DFT results

beta-Ga2O3 in C2/m, Ga vacancy by DFT-HSE06 (remark: v_Ga can rearrange into a lower defect) → M_tot (q = -1) 2 μB, M_tot (q = -3) 0 μB
corundum (Al2O3), chlorine incorporated on the oxygen sublattice neighboring the aluminum vacancy by DFT-HSE06 (remark: Cl_O–v_Al can rearrange into a lower defect; another spin is within 0.1 eV) → M_tot (q = +1) 1 μB, M_tot (q = 0) 0 μB
wurtzite GaN in P63mc, interstitial Li by DFT-HSE06 → M_tot (q = +1) 0 μB
ferroelectric orthorhombic HfO2, silicon incorporated on the hafnium sublattice neighboring strontium incorporated on the hafnium sublattice by DFT-HSE06 (remark: some electrons of Si_Hf–Sr_Hf(-4) may be the host's own) → M_tot (q = -4) 0 μB